First-principles data

crystal; space group; theory; result
YRh3O6; Cmmm; r²SCAN; "cell volume V 232.4 Å³; number of atoms in the cell 20"
CaSnSe2; P4/mmm; MS2; cell volume (4 atoms) 105.7 Å³